Computed values

* SrYGaTe4 (space group P-1): r2SCAN meta-GGA volume of the unit cell 1028 Å³, number of atoms in the cell 28
* SnPb3C2Ge2 (space group R3m): DFT (PBEsol) unit cell volume (hexagonal axes, 24 atoms) 546.3 Å³
* In3Al3P5Bi (space group Cm): HSE06 hybrid DFT unit cell volume (Z = 2) 591.8 Å³
* InGa2P3 (space group Cc): r²SCAN+rVV10 unit cell volume (24 atoms) 521.8 Å³